Calculated properties

1. Li4GeO4 (Cmcm), Li on Ge's site: HSE06 trap level Et − Ev (3-/2-) 4.22 eV, trap depth Ec − Et (3-/2-) 1.97 eV
2. orthorhombic GaNdBaO4 (P2_12_12_1), V_{Ba}: r2SCAN with HSE06 band edges (remark: further charges may be stable; 4f levels left out) trap level Et − Ev (0/2+) 0.34 eV, trap depth Ec − Et (0/2+) 5.14 eV, trap level Et − Ev (-/0) 1.15 eV, trap depth Ec − Et (-/0) 4.33 eV, trap level Et − Ev (2-/-) 1.20 eV, trap depth Ec − Et (2-/-) 4.27 eV
3. M'-lutetium orthotantalate (P2/c), Ta_{i}: r2SCAN with HSE06 band edges trap level Et − Ev (+/2+) 3.67 eV, trap depth Ec − Et (+/2+) 2.09 eV, trap level Et − Ev (0/+) 4.40 eV, trap depth Ec − Et (0/+) 1.35 eV, trap level Et − Ev (-/0) 4.69 eV, trap depth Ec − Et (-/0) 1.07 eV
4. GaS (R-3m), F on S's site: DD-RSH-CAM (remark: further charges may be stable) trap level Et − Ev (-/+) 1.60 eV, trap depth Ec − Et (-/+) 1.17 eV
5. tetragonal GaCd2AgS4 (I-42m), Sr_{Ag}: r2SCAN with HSE06 band edges trap level Et − Ev (0/+) 2.07 eV, trap depth Ec − Et (0/+) 0.03 eV
6. monoclinic GeNb2Te4 (P2_1/c), Br_{Te}, on the 4e position, fractional coordinates 0.37, 0.74, 0.12: r2SCAN+rVV10 with HSE06 band edges trap level Et − Ev (0/+) 0.13 eV, trap depth Ec − Et (0/+) 0.11 eV
7. Cu2SiSeS2 (Imm2), N on S's site: DD-RSH-CAM trap level Et − Ev (-/0) 0.92 eV, trap depth Ec − Et (-/0) 0.75 eV
8. tetragonal zirconium(IV) oxide (P4_2/nmc), V_{O}: HSE06 (remark: further charges may be stable) trap level Et − Ev (0/2+) 4.53 eV, trap depth Ec − Et (0/2+) 1.18 eV